First-principles data

With r2SCAN+rVV10, we obtain for Gd4Sb3 (I-43d) a Sb quadrupolar coupling constant C_Q (absolute value) of 88.3 MHz and a highest ν_NQR(Sb) of 26.5 MHz.
With r2SCAN, we obtain for Li3Lu(BO3)2 (P2_1/c) a B quadrupolar coupling constant C_Q (absolute value) of 2.71 MHz and a highest ν_NQR(B) of 1.36 MHz.
Calculations on the V-W-Mo compound VW4Mo (P-3m1) with r2SCAN yield a Mo quadrupolar coupling constant C_Q (absolute value) of 0.808 MHz and a highest ν_NQR(Mo) of 0.242 MHz.
With r2SCAN+U, we obtain for the strontium copper ruthenium oxide Sr6CuRu2O12 (C2/m) a Ru quadrupolar coupling constant C_Q (absolute value) of 7.59 MHz and a highest ν_NQR(Ru) of 2.03 MHz.
With r2SCAN, we obtain for Na2CoCuH6 (P-3m1) a Co quadrupolar coupling constant C_Q (absolute value) of 20.1 MHz, a highest ν_NQR(Co) of 4.30 MHz, a V_zz(Cu) of -10.5 ×10²¹ V/m², an electric field gradient asymmetry η at the copper nucleus of 0.00, a Cu quadrupolar coupling constant C_Q (absolute value) of 55.9 MHz and a highest ν_NQR(Cu) of 27.9 MHz.
Calculations on La4Ge2Sb (I-42d) with r2SCAN yield a Ge quadrupolar coupling constant C_Q (absolute value) of 21.8 MHz, a highest ν_NQR(Ge) of 3.43 MHz, a V_zz(Sb) of 7.00 ×10²¹ V/m², an electric field gradient asymmetry η at the antimony nucleus of 0.00, a Sb quadrupolar coupling constant C_Q (absolute value) of 91.9 MHz and a highest ν_NQR(Sb) of 27.6 MHz.
Calculations on the titanium copper phosphide TiCuP (Pnma) with r2SCAN yield a Cu quadrupolar coupling constant C_Q (absolute value) of 3.95 MHz, a highest ν_NQR(Cu) of 2.12 MHz, a V_zz(P) of 4.24 ×10²¹ V/m² and an electric field gradient asymmetry η at the phosphorus nucleus of 0.04.
Calculations on the Yb-Ga-Al compound YbGaAl (P6_3/mmc) with r2SCAN yield an Al quadrupolar coupling constant C_Q (absolute value) of 8.72 MHz and a highest ν_NQR(Al) of 2.62 MHz.